At the r2SCAN+rVV10 level, C14H15N3OS in P21 shows a mean Bader basin volume (C) of 9.7 Å³, a mean Bader basin volume (H) of 6.1 Å³, a mean Bader basin volume (O) of 17.7 Å³, a mean Bader basin volume (N) of 12.2 Å³ and a mean Bader basin volume (S) of 24.9 Å³.
According to DFT-r2SCAN, Ti2AlSi2 in P4/mbm, no. 127 has a mean Bader charge (Ti) of 1.23 e, a mean Bader charge (Al) of 1.43 e and a mean Bader charge (Si) of -1.94 e.
At the DFT-PBEsol level, ordered Ge0.5Sn2.5N4 in F-43m, no. 216 (remark: without LO-TO splitting) shows a top optical phonon of 761 cm⁻¹.
At the r2SCAN shifted to the HSE06 gap level, CaHfTeO6 in P-31c shows a refractive index at 589 nm (across c) of 1.91 and a refractive index at 589 nm (along c) of 1.80.
According to r2SCAN+rVV10 with HSE06 band edges, Al vacancy in AlSiSe3 in P-31m (remark: further charges may be stable) has a unpaired electrons (charge 0) of 3, a unpaired electrons (charge -2) of 1 and a unpaired electrons (charge -3) of 0.00.
According to DFT-r2SCAN, LiV2O6H in C2/c, no. 15 has a mean electron mass of 3.70 electron masses.
At the DFT-PBEsol level, MoB2 in Pmmn shows a resistivity at 300 K of 12.7 μΩ cm. In experiments on MoB2 (hexagonal, P6/mmm), the resistivity is 45 μΩ cm.
According to DFT-r2SCAN, Ca3Mn3N5 in P-1, no. 2 has an elastic constant (C44) of 51.1 GPa, an elastic constant (C55) of 49.3 GPa, an elastic constant (C66) of 56.0 GPa, an elastic constant (C14) of -8.0 GPa, an elastic constant (C15) of -3.6 GPa and an elastic constant (C16) of -12.9 GPa.
According to DFT-HSE06, TlAg3TiSe4 in P-43m, no. 215 has a calculated band gap of 2.17 eV.
At the r2SCAN+rVV10 level, CaZrO3(001) (Pnma) on top of InP(110) (F-43m) shows a work of separation of 1.35 J/m², a shortest distance across of 2.14 Å and an interface dipole of -1.70 eV.
At the r2SCAN+rVV10 with HSE06 band edges level, NiSi2(111) (Fm-3m) on top of AlTaO4(010) (Pbcn) (remark: this method failed a lab check: a barrier's change between two metals on one substrate) shows an electron barrier of 0.30 eV and a hole barrier of 4.68 eV.
According to DFT-r2SCAN, LiMgCd6 in P-6m2, no. 187 has a mean interband ε2 from 800 to 2500 nm of 60.
According to r2SCAN+rVV10, Nb2MoTe6 in C2/m has a layer thickness between outermost nuclei of 3.99 Å, a layer spacing in the crystal of 6.99 Å and a shortest contact between layers of 3.78 Å.
At the r2SCAN+rVV10 level, La6PtP2Se3 in C2/m, no. 12 shows a states at Fermi level with spin-orbit coupling of 0.55 per eV per atom.
According to DFT-r2SCAN, Na2CdSnBr6 in R3, no. 146 has a static permittivity of 15.4.
At the r2SCAN+U level, CaCo2(P2O7)2 in P1 shows a largest spin moment within a sphere of 3.07 μB.
At the DFT-r2SCAN level, Cu2ZnZrS4 in I-42m, no. 121 shows a mean electron mass of 1.10 electron masses.
According to r2SCAN+rVV10, PuH2Cl6 in C2/c, no. 15 has an electrons per atom (filled shells, Pu 6d) of 2.2, an electrons per atom (filled shells, Pu 5f) of 4.9, a band centre from the valence band top (filled shells, Pu 5f) of -1.15 eV, an electrons per atom (filled shells, H 1s) of 0.4, a band centre from the valence band top (filled shells, H 1s) of -4.84 eV and an electrons per atom (filled shells, Cl 3p) of 5.3.
At the DFT-r2SCAN level, Sr2Pd3Ga4Ge in P-4m2, no. 115 shows a colour CIELAB (L*) of 86, a colour CIELAB (a*) of -4, a colour CIELAB (b*) of 11 and a colour CIELAB (C*) of 12.
According to DFT-r2SCAN, ScAuGe in P63mc, no. 186 has a field gradient Vzz (Sc) of 0.05 ×10²¹ V/m², a field gradient's asymmetry (Sc) of 0.00, a quadrupole coupling size (Sc) of 0.288 MHz, a highest NQR line (Sc) of 0.062 MHz, a field gradient Vzz (Ge) of 5.83 ×10²¹ V/m² and a field gradient's asymmetry (Ge) of 0.00.
According to DFT-r2SCAN, Sc6Ge2PSe3 in C2/m, no. 12 has a mean Bader basin volume (Sc) of 11.3 Å³, a mean Bader basin volume (Ge) of 30.0 Å³, a mean Bader basin volume (P) of 28.3 Å³ and a mean Bader basin volume (Se) of 29.8 Å³.
According to DFT-r2SCAN, Ga2O3 in Pbcn, no. 60 has an energy above hull of 77 meV/atom, a cohesive energy of 4.85 eV/atom and a density of 6.63 g/cm³. Measurements on Ga2O3 (corundum, R-3c) find a density of 6.44 g/cm³ (calculated from unit cell). Measurements on Ga2O3 (β, monoclinic, C2/m) find a cohesive energy of 4.9031 eV per atom (0 K).
According to HSE06 with spin–orbit coupling, electron transport in Sr2SnSe3 in Immm, no. 71 has a Seebeck coefficient at 900 K (doping 1e+18 per cm³) of -638 μV/K, a Seebeck coefficient at 900 K (doping 1e+19 per cm³) of -440 μV/K, a Seebeck coefficient at 900 K (doping 1e+20 per cm³) of -247 μV/K and a Seebeck coefficient at 900 K (doping 1e+21 per cm³) of -76 μV/K.
At the r2SCAN with hybrid band edges level, amorphous Sc0.9Sr0.1O1.45 on GaN (remark: a learned potential made the glass; this method failed a lab check: barrier for electrons) shows an electron barrier of 1.735 eV.
At the DFT-r2SCAN level, CaAg3Ge2 in Immm shows a reflectance (450 nm) of 48 %, a reflectance (550 nm) of 43 %, a reflectance (633 nm) of 45 % and a reflectance (650 nm) of 45 %.
According to DFT-r2SCAN, Ag6Zn6Sn in Immm, no. 71 has a states at Fermi level with spin-orbit coupling of 0.25 per eV per atom.
At the DFT-r2SCAN level, TiMoCAs in P63mc, no. 186 shows a resistivity at 300 K of 36.5 μΩ cm.
At the DFT-r2SCAN level, PaMo2O8 in Cm, no. 8 shows an energy above hull of 92 meV/atom, a cohesive energy of 6.24 eV/atom, a density of 4.82 g/cm³ and a formation energy with spin-orbit coupling of -2.583 eV/atom.
At the DFT-r2SCAN level, Ca2ZnSi in P21/m, no. 11 shows a reflectance (450 nm) of 44 %, a reflectance (550 nm) of 55 %, a reflectance (633 nm) of 57 % and a reflectance (650 nm) of 58 %.
At the DFT-r2SCAN level, Mo2CuAl in I4/mmm shows a density of 8.148 g/cm³, a mean distance to the nearest neighbour of 2.614 Å, a lattice constant a of 3.697 Å, a lattice constant c of 8.422 Å and a mean distance from the Mo site to its 12 nearest neighbours of 2.739 Å.
According to BLYP, Ir2CuAl in P4mm, no. 99 (lattice fixed to that of Ag2CuAl) has a density of states within about 0.2 eV of the Fermi level of 1.047 states/eV per atom and a mean Fermi velocity of 2.814 10⁵ m/s.
According to DFT-r2SCAN, omega-WB2 has an elastic constant (C11) of 623 GPa, an elastic constant (C12) of 147 GPa, an elastic constant (C13) of 196 GPa, an elastic constant (C33) of 723 GPa and an elastic constant (C44) of 242 GPa.